Simulation summary

r²SCAN predicts that CaY3O2N2 (P4/mmm) has a total magnetic moment per atom of 0.00 μB per atom.

r²SCAN gives Sc$_{8}$CoAg$_{2}$ (C2/m) a C46 of 3.8 GPa.

r²SCAN+U gives MgMn2O4 (I41/a) an average Mg Bader charge of 1.75 e, an average Mn Bader charge of 1.82 e and an average O Bader charge of -1.35 e.

r²SCAN+rVV10 predicts that AuSnTe4 (P2/m) has an imaginary dielectric function ε$_{2}$ (interband only) at 0.5 eV of 16, an imaginary dielectric function ε$_{2}$ (interband only) at 0.75 eV of 16, an imaginary dielectric function ε$_{2}$ (interband only) at 1 eV of 17, an imaginary dielectric function ε$_{2}$ (interband only) at 1.25 eV of 20, an imaginary dielectric function ε$_{2}$ (interband only) at 1.5 eV of 20 and an imaginary dielectric function ε$_{2}$ (interband only) at 2 eV of 14.

r²SCAN predicts that La$_{2}$Rh$_{3}$CuGe$_{4}$ (P$\bar{4}$m2) has an imaginary dielectric function ε$_{2}$ (interband only) at 3 eV of 8.6 and an imaginary dielectric function ε$_{2}$ (interband only) at 5 eV of 8.4.

HSE predicts that NdZnSbO (P4/nmm) (remark: 4f levels left out) has a computed band gap of 0.82 eV.

r²SCAN+U+rVV10 gives AgFe2I6Cl2 (P-3) an average Ag Bader charge of 0.45 e, an average Fe Bader charge of 1.26 e, an average I Bader charge of -0.31 e and an average Cl Bader charge of -0.55 e.

r²SCAN gives SrNbO2N (I4/mcm) an electron DOS effective mass of 1.1 m₀, an effective DOS N$_{c}$ (T = 300 K) of 3.1e+19 per cm³, a spacing of the two lowest CBs of 0.08 eV, a hole effective mass m$_{h}$* of 0.39 m₀, a m$_{h}$* (DOS) of 0.86 m₀ and a N$_{v}$ at 300 K of 2e+19 per cm³.

r²SCAN predicts that Rh$_{3}$InSnS$_{2}$ (R$\bar{3}$m) has an average atomic basin volume of rhodium from Bader analysis of 16.5 Å^3, an average atomic basin volume of indium from Bader analysis of 17.7 Å^3, an average atomic basin volume of tin from Bader analysis of 18.6 Å^3 and an average atomic basin volume of sulfur from Bader analysis of 19.3 Å^3.

r²SCAN predicts that ScMnFeC$_{2}$ (I$\bar{4}$m2) has a Mn quadrupolar coupling magnitude of 20.5 MHz, a highest Mn NQR frequency of 6.16 MHz, an iron electric field gradient (V$_{zz}$) of 1.91 ×10²¹ V/m², an asymmetry parameter η of the Fe EFG tensor of 0.00, a carbon electric field gradient (V$_{zz}$) of 2.02 ×10²¹ V/m² and an asymmetry parameter η of the C EFG tensor of 0.19.

r²SCAN gives LaBi$_{2}$O$_{4}$F (P4/mmm) a bismuth 6p occupation number per atom of 1.4, a DOS-weighted average of E − E$_{VBM}$ over occupied Bi 6p states of -3.08 eV, an oxygen 2p occupation number per atom of 4.9, a DOS-weighted average of E − E$_{VBM}$ over occupied O 2p states of -1.88 eV, a fluorine 2p occupation number per atom of 5.7 and a DOS-weighted average of E − E$_{VBM}$ over occupied F 2p states of -1.34 eV.

HSE predicts that K$_{3}$NpPu$_{3}$S$_{8}$ (R$\bar{3}$m) has a computed direct gap E$_{g}$^dir of 2.05 eV.

PBEsol+DMFT predicts that WMoS$_{3}$Se (P3m1) (uniaxially strained by +2.4% along [0001]) has a highest long-lived on-site d-electron moment in the paramagnetic (PM) phase of 0.036 Bohr magnetons and a largest instantaneous d-shell magnetic moment of 1.728 Bohr magnetons.

r²SCAN+U gives Sr$_{3}$Fe$_{2}$O$_{5}$ (Immm) a bulk modulus B$_{0}$ of 108 GPa.

r²SCAN gives LaSc$_{2}$Ga$_{4}$ (Immm) a lanthanum electric field gradient (V$_{zz}$) of -5.84 ×10²¹ V/m², an asymmetry parameter η of the La EFG tensor of 0.39, a La quadrupolar coupling magnitude of 29.1 MHz, a highest La NQR frequency of 6.13 MHz, a scandium electric field gradient (V$_{zz}$) of -1.67 ×10²¹ V/m² and an asymmetry parameter η of the Sc EFG tensor of 0.07.

HSE predicts that K2Mn3V2O8(OH)2 (C2/m) has a largest unsigned sphere-projected magnetic moment among manganese sites of 4.20 Bohr magnetons.

r²SCAN predicts that CaO (P63/mmc) has a ∂E$_{g}$/∂p of 41.1 meV/GPa, a computed volumetric deformation potential of the energy gap of -3.85 eV, a computed V(∂E$_{g}$^dir/∂V) of -3.85 eV and a modulus of hydrostatic compression of 93.7 GPa. In experiments on CaO (lime, Fm-3m), the bulk modulus is 111 GPa (298 K, isothermal).

GGA-PBEsol predicts that CuAg$_{3}$Si$_{2}$Se$_{6}$ (P1) (P = 0.5 GPa) (remark: without LO-TO splitting) has a highest Γ-point phonon frequency of 444 1/cm.

r²SCAN+U gives Mo$_{2}$Si$_{4}$O$_{7}$(PO$_{4}$)$_{4}$ (P$\bar{1}$) a centroid of the Mo-projected phonon DOS of 255 1/cm, a centroid of the Si-projected phonon DOS of 613 1/cm, a centroid of the P-projected phonon DOS of 655 1/cm and a centroid of the O-projected phonon DOS of 525 1/cm.

r²SCAN gives Sr$_{4}$Ca$_{4}$Mg (I4/mmm) an imaginary dielectric function ε$_{2}$ (interband only) at 0.5 eV of 57, an imaginary dielectric function ε$_{2}$ (interband only) at 0.75 eV of 29, an imaginary dielectric function ε$_{2}$ (interband only) at 1 eV of 19, an imaginary dielectric function ε$_{2}$ (interband only) at 1.25 eV of 14, an imaginary dielectric function ε$_{2}$ (interband only) at 1.5 eV of 13 and an imaginary dielectric function ε$_{2}$ (interband only) at 2 eV of 4.6.

r²SCAN predicts that Ti$_{5}$MnIr$_{4}$ (P4/mmm) has a total magnetic moment per atom of 0.00 μB per atom.

r²SCAN+rVV10 shifted to the HSE06 gap gives rhombohedral Ba₂AsBr (R3̄m) a long-wavelength index of refraction of 2.37, an ε$_{inf}$ of 5.62, an optical constant n at 589 nm of 2.73, a long-wavelength birefringence of 0.024, a Δn at 589 nm of 0.020 and an energy at which direct absorption first reaches 1 per micrometre of 1.79 eV.

r²SCAN gives HfFe2Al10 (Cmcm) a L* value of 80, a CIE a* of 0.00, a b* of 0.00 and a chroma in the CIE L*a*b* colour space of 0.00.

r²SCAN+rVV10 gives NpGeI$_{6}$ (C2/m) a m$_{h}$* at 6° from [101] of 0.38 m₀, a m$_{h}$* at 6° from [10$\bar{1}$] of 2.0 m₀ and a hole effective mass along b of 2.6 m₀.

r²SCAN gives Pd5PtBi2 (Pbam) an average Pd Bader charge of -0.19 e, an average Pt Bader charge of -0.50 e and an average Bi Bader charge of 0.72 e.

r²SCAN+U+rVV10 gives beta-titanium tribromide an energy offset ΔE to the next same-spin valence band of 0.00 eV.

r²SCAN+rVV10 predicts that C$_{14}$H$_{16}$CdN$_{2}$O$_{6}$ (P2$_{1}$/c) has an energy cost of exfoliation per unit area (ΔE$_{exf}$) of 20.4 meV/Å^2, an energy of exfoliation of 35 meV per atom, an E$_{exf}$ (unrelaxed layer) of 31.2 meV/Å^2, a monolayer ionization energy of 5.59 eV and a 1L electron affinity of 1.85 eV.

RS-DDH predicts that ZnInGaSe$_{4}$ (I$\bar{4}$) has a computed band gap of 1.98 eV.

r²SCAN gives InGaO$_{3}$ (R$\bar{3}$) a peak center of the strongest Raman line of 660 1/cm, an area percentage of the strongest Raman peak of 29, a Raman efficiency (strongest line) of 47 ×10⁻⁹ per cm per sr, a total Raman efficiency S$_{tot}$ of 160 ×10⁻⁹ per cm per sr and a mean ε$_{∞}$ of 4.28.

r²SCAN+U+rVV10 predicts that NaTlMnCl5 (C2/c) has a width of the fully spin-polarized energy window below the VBM of 0.20 eV and an opposite-spin CBM relative to the overall CBM of 2.87 eV.

r²SCAN+rVV10 shifted to the HSE06 gap predicts that C$_{24}$H$_{20}$Cl$_{2}$CuN$_{4}$O$_{4}$ (P$\bar{1}$) has a refractive index at 589 nm for light polarized at 41° to b of 1.59, a n(589 nm) at 53° from the a axis of 2.09 and a principal refractive index at 589 nm (axis inclined 34° to c) of 2.25.

HSE06+SOC gives holes in BaAu2Te2 (I41/amd) a peak relaxation-time-normalized power factor at 300 K of 7.5 ×10¹⁰ W/(m K² s), a peak relaxation-time-normalized power factor at 600 K of 21 ×10¹⁰ W/(m K² s) and a peak relaxation-time-normalized power factor at 900 K of 33 ×10¹⁰ W/(m K² s).